{"compound": "cubic CaO3Si perovskite", "space_group": "Pm-3m", "method": "B1WC", "unit cell volume (5 atoms) [Å³]": 44.98}
{"compound": "Tl3NbS4", "space_group": "I-43m", "method": "HSEsol", "unit cell volume [Å³]": 439.8, "number of atoms in the cell": 16, "volume per atom [Å³]": 27.49}